Calculated properties

Formula & Symmetry & Functional & Result \\
\hline
AlBaGe & P-6m2 & r2SCAN+rVV10 & cell volume V (Z = 1) 84.33 Å³ \\
KIBr2 & P63/mmc & r²SCAN & cell volume V (Z = 2) 389.1 Å³ \\
Sn4PtNiFe2Nb4 & I-4 & r2SCAN+rVV10 & cell volume V (24 atoms) 434.5 Å³; volume per atom 18.10 Å³ \\
Zr2Te3 & P63/mmc & vdW-DF-cx & cell volume V (Z = 2) 264.8 Å³ \\